{"formula": "MoTeO6", "sg": "R-3", "case": "point defect Tb_Mo", "xc": "r2SCAN with HSE06 band edges", "full width at half maximum of the emission band at 300 K for electron capture at charge -2 [eV]": 0.43}